{"compound": "Ba2YAlSe5", "space_group": "P-1, no. 2", "system": "substitutional La impurity at the Ba site, site multiplicity 2, Wyckoff letter i, coordinates 0.13, 0.48, 0.29", "method": "r2SCAN+rVV10 with HSE06 band edges", "charge-state transition level (1+/0) referenced to the VBM [eV]": 2.48, "charge-state transition level (1+/0) under the CBM [eV]": 0.05}